Computed values

Hf2MoAl3 [R-3m] by DFT-r2SCAN → calculated density 8.47 g cm⁻³, E<sub>hull</sub> (compound itself excluded from the hull) -7 meV/atom, atomisation energy per atom 5.31 eV atom⁻¹, DOS at the Fermi level 0.61 per eV per atom
monoclinic Pr<sub>2</sub>Br<sub>5</sub> [P2<sub>1</sub>/m] by DFT-HSE06 (remark: 4f levels left out) → computed bandgap 0.9 eV
KPbSb [P63mc] by r2SCAN+rVV10 → energy above hull (E<sub>hull</sub>) 0.0 meV/atom, atomisation energy per atom 2.68 eV atom⁻¹, calculated density 5.47 g cm⁻³, formation energy per atom including spin-orbit coupling -0.405 eV atom⁻¹
monoclinic Sr<sub>2</sub>ScHfAs<sub>4</sub> [P2/m] by r2SCAN+rVV10 → reflectance at 450 nm 31 %, reflectance at 550 nm 37 %, reflectance at 633 nm 36 %, reflectance at 650 nm 36 %
ZrAgIn [Cmcm] by DFT-HSE06 → near-Fermi-level density of states (DOS, window half-width ≈ 0.4 eV) 0.561 states/eV per atom
Zr2SbS [R3m], on the lattice of Ti2SbS by BLYP → near-Fermi-level density of states (DOS, window half-width ≈ 0.2 eV) 0.471 states/eV per atom, average band velocity magnitude at E<sub>F</sub> 5.883 10⁵ m/s
AsPO5 [C2/c] by DFT-r2SCAN → pressure derivative of the band gap 78.7 meV/GPa, computed volumetric deformation potential of the energy gap -10.2 eV, computed hydrostatic deformation potential of the lowest direct gap (dE/d ln V) -10.2 eV, inverse volume compressibility 129 GPa
Sr3GeO5 [I4/mcm] by DFT-r2SCAN → bulk-to-shear modulus ratio 1.66, speed of longitudinal sound waves 5.53 km/s, transverse sound velocity 3.20 km/s, average speed of sound 3.55 km/s, Debye characteristic temperature 431 K, minimal lattice thermal conductivity (k<sub>min</sub>) 1.1 W/(m·K)
BaDyCuTe3 [Cmcm] by DFT-HSE06 (remark: 4f levels left out) → computed direct band gap 1.47 eV, computed band gap including spin-orbit coupling 0.97 eV
tetragonal SrMgAu<sub>2</sub>Zn [I-4m2] by DFT-r2SCAN → volume-normalised absorption cross-section of a small spherical particle in water over 400–700 nm 25 μm²/μm³, volume-normalised absorption cross-section of a small spherical particle in water over 700–1350 nm 3.8 μm²/μm³
rhombohedral La<sub>3</sub>BiSn<sub>4</sub>O<sub>14</sub> [R-3m] by DFT-r2SCAN → bulk-to-shear modulus ratio 2.08, speed of longitudinal sound waves 6.30 km/s, transverse sound velocity 3.41 km/s, average speed of sound 3.81 km/s, Debye characteristic temperature 471 K, minimal lattice thermal conductivity (k<sub>min</sub>) 1.3 W/(m·K)
triclinic C<sub>18</sub>H<sub>28</sub>CoN<sub>6</sub>O<sub>12</sub> [P-1] by r2SCAN+rVV10 → J<sub>s</sub> 0.061 T
monoclinic Na<sub>2</sub>CrF<sub>4</sub> [P2<sub>1</sub>/c] by r2SCAN+U → Na root mean square displacement (1D RMSD) at 0 K 0.067 Å, Cr root mean square displacement (1D RMSD) at 0 K 0.046 Å, F root mean square displacement (1D RMSD) at 0 K 0.067 Å
monoclinic CoCuCr<sub>2</sub>O<sub>8</sub> [C2/m] by DFT-PBEsol → Cu–neighbour distance averaged over the 6 closest atoms 2.081 Å, Co–neighbour distance averaged over the 6 closest atoms 1.870 Å
TaO(AsO4) [P4/n] by DFT-HSE06 → computed direct band gap 5.65 eV, computed band gap including spin-orbit coupling 5.35 eV, computed E<sub>g</sub>^dir (with SOC) 5.62 eV
Rb2NaCeF6 [I4/m] by DFT-HSE06 → computed bandgap 4.1 eV
orthorhombic Mn<sub>2</sub>OF<sub>3</sub> [Pnma] by r2SCAN+U → computed bandgap 1.3 eV
LiAlGe [F-43m] by DFT (LDA) → near-Fermi-level density of states (DOS, window half-width ≈ 0.2 eV) 0.030 states/eV per atom
NaTlSnF6 [P312] by DFT-r2SCAN → cell volume per atom 18 Å^3/atom
orthorhombic TiBrCl<sub>2</sub> [Amm2] by r2SCAN+U+rVV10 → density of states effective mass for electrons 17 m_e, N<sub>c</sub> at 300 K 1.7e+21 per cm³, CB1–CB2 separation within the CBM spin channel 0.00 eV, effective mass of holes 2.4 m_e, density-of-states mass m<sub>d</sub>* for holes 4.9 m_e, effective density of states in the valence band at 300 K 2.8e+20 per cm³
cubic VCo<sub>2</sub>Ge [Fm-3m] by DFT-PBEsol → ΔE<sub>f</sub> -0.3 eV atom⁻¹
cubic YMgCuAg [F-43m] by DFT-r2SCAN → ΔE<sub>f</sub> -0.2 eV atom⁻¹
tetragonal Ni<sub>4</sub>Rh<sub>4</sub>Zn [I4/mmm] by r2SCAN+SOC → μ<sub>orb</sub> of Ni (spins ∥ c) 0.050 μB, m<sub>orb</sub>(Ni) for M ∥ a 0.053 μB
hexagonal La<sub>10</sub>Sb<sub>3</sub>Te<sub>3</sub> [P-62m] by r2SCAN+rVV10 → computed bandgap 0.0 eV